{"compound": "cubic HfN(100) on an orthorhombic Co2Si(100) substrate", "method": "r2SCAN+rVV10", "work per unit area to separate the interface into two free surfaces [J/m²]": 4.45, "shortest nearest-neighbor distance across the interface [Å]": 1.90, "work function difference (HfN minus Co2Si) [eV]": -1.90}